rhombohedral YNiHfN3 [#160]
functional: DFT (r2SCAN)
net magnetic moment: 0.00 μB per formula unit